Computed values

Q: What does PET-OMat-S (machine-learned potential) give for GeSi5 (C2/m)?
A: The conventional cell volume is 501.5 Å³ and the number of formula units Z is 4.

Q: What does MACE-MPA-0 (machine-learned potential) give for IrRuGe₄ (P4/mmm)?
A: The volume of the unit cell is 103.8 Å³ and the number of formula units Z is 1.

Q: What does DFT (PBEsol) give for Pb₃Si₃N₈ (Pm)?
A: The conventional cell volume (Z = 1) is 193.6 Å³ and the volume per atom is 13.83 Å³.

Q: What does r2SCAN+rVV10 give for BiRh₃S₆ (R3̄m)?
A: The cell volume V (hexagonal axes) is 570.3 Å³, the number of formula units Z is 3 and the volume per atom is 19.01 Å³.

Q: What does PET-MAD-S 1.6 (machine-learned potential) give for ZrAgIn (F4̄3m)?
A: The cell volume (Z = 4) is 274.1 Å³.

Task: estimate the DFT (PBEsol) result for KAg₃ZrSe₂S₂ (Cmm2).
Answer: conventional cell volume 478.1 Å³ and number of formula units Z 2

Q: What does r2SCAN+SOC give for B₃AlAsSb₃ (P3m1)?
A: The unit-cell volume (8 atoms) is 155.2 Å³.

Q: What does DFT (PBEsol) give for Ba₂Ag₅BiSe₆ (C2/m)?
A: The cell volume is 698.3 Å³ and the number of atoms in the cell is 28.